Q: What does HSE06 + spin-orbit coupling give for Ba3Si4P6 (P21/m)?
A: The intrinsic Seebeck coefficient at 600 K with DOS scattering is -128 μV K⁻¹ and the intrinsic Seebeck coefficient at 900 K with DOS scattering is -238 μV K⁻¹.

Q: What does r²SCAN give for the palladium tin antimonide Pd6Sn2Sb (P-62m)?
A: The Fermi-level density of states g(EF) in the presence of SOC is 0.22 per eV per atom.

Q: What does r²SCAN give for the Fe-Co-Al compound Fe4CoAl5 (P4/mmm)?
A: The net spin moment is 0.00 μB per atom.

Task: estimate the r²SCAN result for amorphous 90HfO2–10BaO (mol%) (remark: a learned potential made the glass).
Answer: static dielectric constant ε0 16.744

Q: What does r2SCAN+rVV10 give for the strontium calcium sulfide Sr2CaS3 (Immm)?
A: The phonon free energy Fph(50 K) is 32 meV atom⁻¹, the phonon free energy Fph(100 K) is 29 meV atom⁻¹, the phonon free energy Fph(200 K) is 12 meV atom⁻¹, the phonon free energy Fph(298 K) is -16 meV atom⁻¹, the phonon free energy Fph(600 K) is -144 meV atom⁻¹ and the phonon free energy Fph(1000 K) is -374 meV atom⁻¹.

Q: What does GGA-PBEsol give for ZnTeO4 (P2/c) (biaxially strained by +3.6% in the (010) plane, cell otherwise fixed)?
A: The ΔE vs. the undeformed cell is 29.04 meV atom⁻¹ and the average in-plane normal stress (+ tensile, − compressive) is 10.49 GPa.

Q: What does PET-OMat-S (machine-learned potential) give for the Ag-Cu-Zn compound Ag2Cu2Zn (R-3m) (remark: without LO-TO splitting)?
A: The maximum zone-center phonon frequency (no LO-TO splitting) is 219 cm⁻¹.

Q: What does r2SCAN+U give for the iron gold fluoride FeAuF6 (R-3)?
A: The B0 is 25 GPa.

Q: What does r2SCAN+rVV10 give for VMo3Se8 (P-6m2) (remark: the magnetic order is undecided)?
A: The net spin moment is 0.08 μB per atom.

Q: What does GGA-PBEsol give for the zinc hafnium oxide ZnHfO3 (R3c)?
A: The static dielectric constant ε0 is 30.0.

Q: What does r2SCAN+rVV10 give for CaMnSb2 (P4/nmm)?
A: The Fermi-level density of states g(EF) in the presence of SOC is 0.16 per eV per atom.

Task: estimate the HSE result for the zirconium tin fluoride ZrSn2F8 (C2/m).
Answer: calculated band gap energy Eg of the free-standing monolayer 5.66 eV

Q: What does r²SCAN give for Ti3Ni4Si4 (Immm)?
A: The opaque-surface solar absorptance α_sol is 46 %, the VLT (10 nm film) is 22 %, the width of the hyperbolic frequency range is 0.00 eV and the mean imaginary part of the interband dielectric function from 800 to 2500 nm is 35.

Q: What does LDA give for rhombohedral LaFeO3 (R-3c) (at 5 GPa)?
A: The net spin moment is 0.59 μB per atom.
As measured, LaFeO3 (orthorhombic perovskite, Pnma) at ambient pressure has a saturation moment per atom of 0.0088 μB (single crystal, in a saturating field, weak ferromagnetic moment of canted antiferromagnet, bulk).

Q: What does r²SCAN give for the copper cadmium oxide Cu2CdO4 (I41/a)?
A: The energy separation ΔE to the next valence band is 0.23 eV.

Task: estimate the HSE06 + spin-orbit coupling result for Al0.625Ga0.375P/AlP on Al0.625Ga0.375P(001).
Answer: CBO (AlP − Al0.625Ga0.375P) -0.228 eV, VBO (Al0.625Ga0.375P − AlP) 0.224 eV, calculated Eg(Al0.625Ga0.375P) 2.238 eV and calculated Eg(AlP) 2.234 eV